DFT results

Crystal	Symmetry	Method	Remark	Result
AlSn2Se5F	P21/c	r²SCAN+rVV10	-	unit cell volume 845.6 Å³; number of atoms in the cell 36
Al2SbP	P-4m2	PBE+D3(BJ)	-	unit cell volume 97.60 Å³; number of atoms in the cell 4
GeF<sub>4</sub>	I-43m, no. 217	rVV10	doubtful: two programs disagree under rVV10	unit cell volume 156.5 Å³; number of atoms in the cell 10
NbWRuNi<sub>5</sub>	Pmm2, no. 25	r²SCAN	-	cell volume 98.71 Å³; number of formula units Z 1
Lu2O2(CO3)	Fmm2	r²SCAN	-	unit cell volume (Z = 4) 369.9 Å³
ZrMoPt<sub>4</sub>	Pmmm, no. 47	PET-MAD-S 1.6 (machine-learned potential)	-	volume of the unit cell (Z = 1) 96.52 Å³
Co<sub>3</sub>Pd	Imm2, no. 44	GGA-PBEsol	-	unit cell volume (Z = 2) 92.49 Å³
Au<sub>2</sub>SnCuIn<sub>2</sub>	P-4m2, no. 115	HSE	-	unit-cell volume (6 atoms) 133.8 Å³
Al3As2Bi	I-4m2	GGA-PBEsol	-	unit cell volume (Z = 2) 306.9 Å³
Ni4Pt7	P-1	r²SCAN	-	conventional cell volume 153.0 Å³; number of atoms in the cell 11
Ga<sub>4</sub>Al<sub>3</sub>As<sub>6</sub>P	I-4m2, no. 119	MACE-MPA-0 (machine-learned potential)	-	unit cell volume 646.8 Å³; number of formula units Z 2; volume per atom 23.10 Å³
Ca<sub>2</sub>HfZrP<sub>4</sub>	P2/m, no. 10	r²SCAN	-	unit cell volume (8 atoms) 168.9 Å³; volume per atom 21.12 Å³
Ga<sub>3</sub>ScO<sub>6</sub>	Cm, no. 8	GFN1-xTB (tight binding)	-	conventional cell volume (20 atoms) 206.7 Å³
Si<sub>7</sub>C	Cm, no. 8	GFN1-xTB (tight binding)	-	unit-cell volume (Z = 2) 312.5 Å³; volume per atom 19.53 Å³
CaAgAs	P-62m, no. 189	PET-MAD-S 1.6 (machine-learned potential)	-	volume of the unit cell (9 atoms) 191.9 Å³; volume per atom 21.32 Å³
Li<sub>4</sub>Ba<sub>2</sub>SrCaP<sub>4</sub>	C2/m, no. 12	PET-OMat-S (machine-learned potential)	-	cell volume 555.7 Å³; number of atoms in the cell 24; volume per atom 23.16 Å³
MgPdZn	Imma, no. 74	SevenNet-l3i5 (machine-learned potential)	-	unit cell volume (12 atoms) 199.9 Å³
Al<sub>2</sub>PAs	R3m, no. 160	PW91	-	unit-cell volume (hexagonal axes) 265.6 Å³; number of atoms in the cell 12
stannite copper zinc germanium sulfide	I-42m, tetragonal	vdW-DF-cx	-	cell volume 302.6 Å³; number of atoms in the cell 16; volume per atom 18.91 Å³
W<sub>4</sub>Si<sub>3</sub>Ge<sub>5</sub>	Imm2, no. 44	r²SCAN	-	unit cell volume 346.5 Å³; number of atoms in the cell 24
Pd<sub>2</sub>Ga<sub>3</sub>Ge	P-4m2, no. 115	r²SCAN	-	conventional cell volume 105.5 Å³; number of atoms in the cell 6
SmPdAu2	Pmn21	r²SCAN	-	unit cell volume 156.2 Å³; number of atoms in the cell 8
HgPbSe	P4/nmm, no. 129	GGA-PBEsol	-	cell volume V (Z = 2) 164.8 Å³
YNiGa2Al4	P4/mmm	MACE-MPA-0 (machine-learned potential)	-	cell volume 140.0 Å³; number of atoms in the cell 8